Computed values

MgO3V [Cmcm, orthorhombic]
functional: DFT (PBEsol)
remark: without LO-TO splitting
maximum zone-center phonon frequency (no LO-TO splitting): 980 1/cm

PbTe2Zn [P4/mmm, tetragonal]
functional: optB88-vdW
remark: without LO-TO splitting
maximum zone-center phonon frequency (no LO-TO splitting): 121 1/cm